DFT results

formula & space group & method & incompressibility [GPa] & observed \\
\hline
chromium gallium carbide (Cr2GaC) & R3m & MACE-MPA-0 (machine-learned potential) & 176 & Cr2GaC (MAX phase, P63/mmc): bulk modulus 188 GPa \\
LaMnSb3 & Pbcm & r²SCAN+rVV10 & 63 & - \\
NiRh & I41/amd & r²SCAN & 208 & - \\
intermetallic CrRuCo4Al2 & R-3m & PBEsol & 214 & - \\